First-principles data

Crystal & Symmetry & Functional & Reflectivity (450 nm) [%] & Reflectivity (550 nm) [%] & Reflectivity (633 nm) [%] & Reflectivity (650 nm) [%] \\
\hline
Nb4CS5 & C2/m & r2SCAN & 44 & 49 & 49 & 49 \\
Ca7Rh2Au2 & Imm2 & r2SCAN & 49 & 56 & 57 & 57 \\
nickel disulfide (NiS2) & R-3m & r2SCAN+rVV10 & 47 & 54 & 54 & 53 \\
CsPdTe & C2/m & r2SCAN+rVV10 & 22 & 15 & 25 & 27 \\
MgAu3Zn3 & R-3 & r2SCAN & 68 & 69 & 70 & 69 \\
SrIr4Si3 & P4/mmm & r2SCAN & 49 & 46 & 43 & 42 \\